Calculated properties

Cu$_2$BeGeSe$_4$ (I$\bar{4}$2m) by r2SCAN -> solar absorptance α$_s$ (opaque) 72 %, visible transmittance T$_{vis}$ at a film thickness of 10 nm 60 %, spectral width of the indefinite-permittivity range 0.00 eV, mean imaginary dielectric constant ε₂ due to interband transitions at wavelengths of 800 to 2500 nm 4.1
ScNbAl4 (F-43m) by r2SCAN -> solar absorptance α$_s$ (opaque) 43 %, visible transmittance T$_{vis}$ at a film thickness of 10 nm 15 %, mean imaginary dielectric constant ε₂ due to interband transitions at wavelengths of 800 to 2500 nm 33
La$_3$Sb$_2$As (Immm) by r2SCAN+rVV10 -> solar absorptance α$_s$ (opaque) 63 %, visible transmittance T$_{vis}$ at a film thickness of 10 nm 42 %, spectral width of the indefinite-permittivity range 0.00 eV, mean imaginary dielectric constant ε₂ due to interband transitions at wavelengths of 800 to 2500 nm 11
La$_6$Sb$_3$AsP$_2$ (C2/m) by r2SCAN+rVV10 -> solar absorptance α$_s$ (opaque) 64 %, visible transmittance T$_{vis}$ at a film thickness of 10 nm 47 %, spectral width of the indefinite-permittivity range 0.00 eV, mean imaginary dielectric constant ε₂ due to interband transitions at wavelengths of 800 to 2500 nm 11